First-principles data

compound, space group, case, functional, remark, result
Ag3Mn3TiS8, R-3m, -, r2SCAN, -, formation enthalpy -0.78 eV/atom
ScCuSe2, P-3m1, -, WC, doubtful: it includes the strain energy of another functional's geometry, formation enthalpy -1.07 eV/atom
Li5Ni3N3, P-62m, -, r2SCAN, -, bulk modulus K 83 GPa
CaY3MgInSe8, Pmn2_1, (100) surface, r2SCAN+rVV10, -, specific surface energy 0.73 J/m2